Calculated properties

With r²SCAN+U, we obtain for Cu3Mn3O8 (space group P4332) a hull distance of 16 meV/atom and a theoretical density of 5.62 g/cm^3.

Calculations on RbK2IrO2 (space group Pnnm) with DFT (r2SCAN) yield a hull distance of 49 meV/atom, a cohesive energy of the solid of 3.58 eV/atom, a theoretical density of 4.58 g/cm^3 and an E_form (SOC) of -1.031 eV/atom.

Calculations on C14H9CuN6S (space group Ama2) with r²SCAN+rVV10 yield a hull distance of 235 meV/atom, a cohesive energy of the solid of 5.26 eV/atom and a theoretical density of 1.81 g/cm^3.

Calculations on AlSbSeCl4 (space group I-4) with r²SCAN+rVV10 yield a hull distance of 7 meV/atom, a cohesive energy of the solid of 3.41 eV/atom, a theoretical density of 3.18 g/cm^3 and an E_form (SOC) of -1.332 eV/atom.

Calculations on CaHfSiO5 (space group C2/c) with DFT (r2SCAN) yield a hull distance of 7 meV/atom, a cohesive energy of the solid of 6.88 eV/atom, a theoretical density of 5.35 g/cm^3 and an E_form (SOC) of -3.465 eV/atom.

With DFT (r2SCAN), we obtain for NaSiON (space group Pca21) a hull distance of 0.0 meV/atom, a cohesive energy of the solid of 5.26 eV/atom and a theoretical density of 2.92 g/cm^3.

With DFT (r2SCAN), we obtain for BaZnTe2O7 (space group Ama2) a hull distance of 0.0 meV/atom, a cohesive energy of the solid of 4.24 eV/atom, a theoretical density of 6.03 g/cm^3 and an E_form (SOC) of -1.687 eV/atom.

Calculations on Ba4Mn3O7(BO3) (space group Amm2) with r²SCAN+U yield a hull distance of 9 meV/atom and a theoretical density of 5.82 g/cm^3.